We ran DFT (r2SCAN) on Ni1 Sc3 Si3 (space group C2/m, no. 12) and found that its cell volume V is 466.5 Å³, its number of atoms in the cell is 28 and its volume per atom is 16.66 Å³.
We ran DFT (PBE) on Pb2 S1 Se1 (space group Pmm2, no. 25) and found that its volume of the conventional unit cell is 115.2 Å³ and its number of formula units Z is 1.
When Ag1 S2 Zr1 (space group R3m, no. 160) is calculated with revPBE, the volume of the conventional unit cell (hexagonal axes) is 242.0 Å³ and the number of formula units Z is 3.
When Ca1 Co1 Ge2 Ru1 (space group I-4m2, no. 119) is calculated with DFT (r2SCAN), the unit cell volume (10 atoms) is 170.8 Å³ and the volume per atom is 17.08 Å³.
When C3 Ge1 Zr2 (space group P3m1, no. 156) is calculated with MACE-MPA-0 (machine-learned potential), the conventional cell volume (Z = 2) is 180.4 Å³ and the volume per atom is 15.03 Å³.
When Al1 In1 Sb2 (space group R3m, no. 160) is calculated with optPBE-vdW, the unit cell volume (hexagonal axes) is 806.7 Å³ and the number of formula units Z is 6.
When Cu1 Nb1 Ni6 (space group Cmmm, no. 65) is calculated with DFT (r2SCAN), the unit cell volume (Z = 2) is 182.2 Å³.
When Zr3PdNi3P4 (space group Pm) is calculated with DFT (PBEsol), the unit cell volume is 163.9 Å³, the number of atoms in the cell is 11 and the volume per atom is 14.90 Å³.
We ran MACE-MPA-0+D3(BJ) (machine-learned potential) on Cu1 In1 Mn2 Te4 (space group I-42m, no. 121) and found that its cell volume V (Z = 2) is 486.3 Å³.
When ordered LaSn0.25Ge0.75 (space group Cm, no. 8) is calculated with DFT (PBEsol), the unit cell volume is 436.6 Å³, the number of atoms in the cell is 16 and the volume per atom is 27.29 Å³.
We ran PET-MAD-S 1.6 (machine-learned potential) on Cd3 Hg3 Se2 Te4 (space group P3m1, no. 156) and found that its conventional cell volume (12 atoms) is 398.7 Å³.
We ran DFT (PBEsol) on Al2 As1 Sb1 (space group P-4m2, no. 115) (remark: doubtful) and found that its cell volume V is 104.0 Å³ and its number of formula units Z is 1.
We ran DFT (r2SCAN) on Ba1 Ga1 Pt1 (space group P-6m2, no. 187) and found that its unit cell volume is 80.07 Å³, its number of atoms in the cell is 3 and its volume per atom is 26.69 Å³.
We ran MS1 on TiAg2In (space group P4mm) and found that its unit cell volume is 72.15 Å³, its number of formula units Z is 1 and its volume per atom is 18.04 Å³.
We ran PET-MAD-S 1.6 (machine-learned potential) on ordered Cd0.8Zn0.2S (space group R3m, no. 160) and found that its volume of the conventional unit cell (hexagonal axes, 30 atoms) is 725.1 Å³ and its volume per atom is 24.17 Å³.
When Ca1 Ge2 Si2 Zr1 (space group Imm2, no. 44) is calculated with DFT (PBE), the conventional cell volume is 244.8 Å³ and the number of formula units Z is 2.
We ran r²SCAN+rVV10 on Ca2 Cu3 Ga1 (space group R-3m, no. 166) and found that its cell volume V (hexagonal axes, Z = 3) is 314.7 Å³.
We ran r²SCAN+rVV10 on Sr2InSe4 (space group P-1) and found that its conventional cell volume is 796.0 Å³ and its number of formula units Z is 4.
When Ge3 Mg2 Sr2 (space group Cmcm, no. 63) is calculated with DFT (r2SCAN), the unit cell volume is 680.4 Å³ and the number of formula units Z is 4.
When Ir1 P1 Se1 (space group Pca21, no. 29) is calculated with r²SCAN+rVV10, the unit cell volume is 197.0 Å³ and the number of atoms in the cell is 12.
We ran DFT (PBE) on Be2 Mg1 Zr2 (space group P4/mbm, no. 127) and found that its unit cell volume (10 atoms) is 168.7 Å³.
When Rh3CuIn4 (space group P4/mmm) is calculated with DFT (r2SCAN), the volume of the unit cell is 131.7 Å³ and the number of atoms in the cell is 8.
When Cu1 Fe3 Pt12 (space group P4/mmm, no. 123) is calculated with DFT (r2SCAN), the unit cell volume (Z = 1) is 233.9 Å³ and the volume per atom is 14.62 Å³.
We ran hybrid DFT (HSE06) on Br5 K2 Ni1 (space group I4mm, no. 107) and found that its unit-cell volume (16 atoms) is 536.6 Å³.
When Rb2Na4Ag2SO3 (space group Pm) is calculated with PBE0+SOC, the cell volume V (Z = 1) is 260.8 Å³.
When Cu3 Ni1 (space group Pmm2, no. 25) is calculated with DFT (PBEsol), the volume of the conventional unit cell is 44.28 Å³ and the number of atoms in the cell is 4.
When Sn2SiC (space group Cm) is calculated with DFT (PBEsol), the cell volume is 309.2 Å³ and the number of atoms in the cell is 16.
When Ba1 Bi1 Cl1 Sr1 (space group Cm, no. 8) is calculated with PET-MAD-S 1.6 (machine-learned potential), the conventional cell volume is 310.4 Å³, the number of atoms in the cell is 8 and the volume per atom is 38.80 Å³.
We ran DFT (PBEsol) on Ge1 O4 Si1 (space group P21, no. 4) and found that its volume of the conventional unit cell is 186.8 Å³ and its number of formula units Z is 2.
When Pb2SnSTe2 (space group Cm) is calculated with DFT (PBEsol), the volume of the conventional unit cell is 721.4 Å³ and the number of formula units Z is 4.
We ran AM05 on PtPdGa2 (space group P4/mmm) and found that its cell volume V (Z = 1) is 57.96 Å³.
When Hf2 S4 Se2 Ti1 (space group Cm, no. 8) is calculated with r²SCAN+D3(BJ), the unit-cell volume is 399.0 Å³, the number of atoms in the cell is 18 and the volume per atom is 22.17 Å³.